DFT results

Formula, Space group, Theory, Result
Sr3NiGa10, "Pmmm, orthorhombic", r²SCAN, ρλ product along the least favorable axis 43.7 ×10⁻¹⁶ Ω m²
LaMg3Rh4, "P4/mmm, tetragonal", r²SCAN, ρλ product along the least favorable axis 12.2 ×10⁻¹⁶ Ω m²
FeNi5Ir2, Pbam, r²SCAN, ρλ product along the least favorable axis 9.92 ×10⁻¹⁶ Ω m²; charge-current spin polarization Pj 55 %
MnNi4, I4/m, r²SCAN, ρλ product along the least favorable axis 10.8 ×10⁻¹⁶ Ω m²; charge-current spin polarization Pj 79 %
Sr2Au6SiAs, "Pmmn, orthorhombic", r²SCAN, ρλ product along the least favorable axis 34.7 ×10⁻¹⁶ Ω m²
Mg2NiGa2, C2/m, r²SCAN, ρλ product along the least favorable axis 16.7 ×10⁻¹⁶ Ω m²
ZrMnZn11, C2/m, r²SCAN, ρλ product along the least favorable axis 41.2 ×10⁻¹⁶ Ω m²
Y3IrPd2Sn3, "P-62m, hexagonal", r²SCAN, ρλ product along the least favorable axis 26.8 ×10⁻¹⁶ Ω m²
TiTaNiAu, P4mm, r²SCAN, ρλ product along the least favorable axis 22.6 ×10⁻¹⁶ Ω m²
ZrTa2B4, "Immm, orthorhombic", r²SCAN, ρλ product along the least favorable axis 25.4 ×10⁻¹⁶ Ω m²
Ho3Ru2Ge3, Cmcm, r²SCAN, ρλ product along the least favorable axis 47.0 ×10⁻¹⁶ Ω m²
Pt, R-3m, r²SCAN, ρλ product along the least favorable axis 6.46 ×10⁻¹⁶ Ω m²
Sr2Pt3InAl4, "P-4m2, tetragonal", r²SCAN, ρλ product along the least favorable axis 35.5 ×10⁻¹⁶ Ω m²
Ca4Ag3In, "R-3m, rhombohedral", r²SCAN, ρλ product along the least favorable axis 24.8 ×10⁻¹⁶ Ω m²
Ti4Sb2N, "Pbam, orthorhombic", r²SCAN, ρλ product along the least favorable axis 31.3 ×10⁻¹⁶ Ω m²
LuFe6Sn6, "P6/mmm, hexagonal", r²SCAN, ρλ product along the least favorable axis 27.9 ×10⁻¹⁶ Ω m²
LaFe5Al7, Imm2, r²SCAN, ρλ product along the least favorable axis 20.3 ×10⁻¹⁶ Ω m²; charge-current spin polarization Pj 33 %
PtZn2, "Immm, orthorhombic", r²SCAN, ρλ product along the least favorable axis 12.8 ×10⁻¹⁶ Ω m²
HfTa2Pd9, "I4/mmm, tetragonal", r²SCAN, ρλ product along the least favorable axis 35.0 ×10⁻¹⁶ Ω m²
Y2Au4In3, "P-3m1, trigonal", r²SCAN, ρλ product along the least favorable axis 17.6 ×10⁻¹⁶ Ω m²
CaPtBi, "P63mc, hexagonal", r²SCAN, ρλ product along the least favorable axis 17.5 ×10⁻¹⁶ Ω m²
VGeSb, "P4/nmm, tetragonal", r²SCAN, ρλ product along the least favorable axis 78.5 ×10⁻¹⁶ Ω m²
Gd2Rh2Cd, "Immm, orthorhombic", r²SCAN, ρλ product along the least favorable axis 20.2 ×10⁻¹⁶ Ω m²; charge-current spin polarization Pj -18 %
La3Y2NbN6, C2/m, r²SCAN, ρλ product along the least favorable axis 20.3 ×10⁻¹⁶ Ω m²